DFT results

| Formula | Symmetry | Method | Result |
|---|---|---|---|
| intermetallic TiNi₂Zr | Fm3̄m | RPBE | volume of the unit cell 244.5 Å³; number of formula units Z 4 |
| intermetallic CrFe₂Pt₉ | P4/mmm | r2SCAN meta-GGA | volume of the unit cell (Z = 1) 177.0 Å³ |